MnNiSb4 (P2/m) by r²SCAN -> product of resistivity and electron mean free path along the least favourable axis 34.7 ×10⁻¹⁶ Ω m²
Mg2CuInS4 (I-42m) by DFT-LDA (remark: doubtful) -> total (electronic + ionic) dielectric constant 8.8
MgScAu2Si2 (P-6m2) by LDA (VWN) -> density of states within about 0.2 eV of the Fermi energy 0.331 states/eV per atom
LaMnGa3 (Pm-3m), j: 0.82, double counting: fixed, bands: pbesol, kelvin: 600 by PBEsol+DMFT at 600 K with J = 0.82 eV and a fixed double counting -> share of the density of states projected onto magnetic ions at the poorer gap edge in dynamical mean-field theory (0 if there is no gap or a wide band sets it) 0.00 %
ScTiNiIr (F-43m) by r²SCAN -> plasma frequency 2.64 eV, RMS Fermi velocity 2.51 ×10⁵ m/s, bulk resistivity × electron mean free path 19.6 ×10⁻¹⁶ Ω m²
TiMnRhSn (F-43m), neutral tin vacancy, calculated in a cell of 32 atoms by HLE16 (remark: doubtful: the moment doesn't fit the electron count, so bands are partly filled on this k-mesh) -> calculated highest occupied to lowest unoccupied eigenvalue gap 0.000 eV
BaPdPtAs2 (I4/mmm) by r²SCAN -> total DOS at the Fermi energy calculated with SOC 0.37 per eV per atom
beta-HgS (F-43m) by HSE06+D3 -> formation energy from the elements -0.24 eV per atom [observed: formation enthalpy = -53.6 kJ/mol (metacinnabar, 298 K)]
BiCd2FeO6 (P21/c) by r²SCAN+U -> size of the spin moment per iron atom with spin-orbit interaction included 3.98 μB
HgMg2S2Te (P3m1), +0.5% [0001] uniaxial strain by GGA-PBEsol -> energy relative to the unstrained structure 0.108 meV/atom, uniaxial stress (tension positive) 0.277 GPa
Ba8Au2In3 (Cmmm) by r²SCAN -> electron occupation of the 5p subshell per indium atom 3.0, barycentre of the filled part of the In 5p band referenced to the Fermi energy -0.94 eV
Ba2SiTe2S2 (P21/m) by HSE -> calculated band gap 2.29 eV
LTT Nd2NiO4 by r²SCAN+U -> mh* (ab plane) 0.79 m_e
AgBi3O6 (P2/m) by r²SCAN -> electron effective mass m* 1.80 m_e
SrCrC (P4/nmm) by r²SCAN+rVV10 -> Cr–C nearest-neighbor distance 2.02 angstrom, Sr–C nearest-neighbor distance 3.15 angstrom
Co2P2O7 (P21/c) by r²SCAN+U -> shear modulus 55.6 GPa, Young's modulus 144 GPa, Poisson's ratio 0.30, calculated density 4.09 g/cm³, bulk modulus 116 GPa, universal elastic anisotropy index 0.87
MoCr4 (I4/m) by MACE-MPA-0 (machine-learned potential) -> B0 249 GPa
Al6C3N2 (R-3m), indium replacing aluminum (next to 1 C and 3 N), substitution level 1/18 by GGA-PBEsol -> calculated highest occupied to lowest unoccupied eigenvalue gap 0.000 eV
La2Ru2Zn2C (C2/m) by r²SCAN -> Fermi-level DOS projected onto La 5d orbitals (per eV per La atom) 0.65, Fermi-level DOS projected onto La 4f orbitals (per eV per La atom) 0.090, Fermi-level DOS projected onto Ru 4d orbitals (per eV per Ru atom) 0.68, Fermi-level DOS projected onto Zn 3d orbitals (per eV per Zn atom) 0.015, Fermi-level DOS projected onto C 2p orbitals (per eV per C atom) 0.24
CsPuSnSe3 (P2_1/m) by r²SCAN+rVV10 -> Sn–Se nearest-neighbor distance 2.63 angstrom, Pu–Se nearest-neighbor distance 2.88 angstrom, Cs–Se nearest-neighbor distance 3.59 angstrom
Ta2Pd (P4/nmm) by EAM (force field) (remark: without LO-TO splitting) -> top zone-centre optical mode 158 1/cm
VWSn (I4/mmm), (110) surface, 4.5-Å-thick slab by HISS (remark: doubtful) -> work function φ 4.63 eV
Ca2MnB10 (Pbam) by r²SCAN -> nearest-neighbour spacing d(B–B) 1.68 angstrom, Mn–B nearest-neighbor distance 2.15 angstrom, Ca–B nearest-neighbor distance 2.85 angstrom
BaTiO3 (P2_1/m) by GLLB-SC (remark: doubtful) -> electron effective mass m* 3.35 m_e [observed: BaTiO3 (P4mm): electron mass = 6.5 m_e]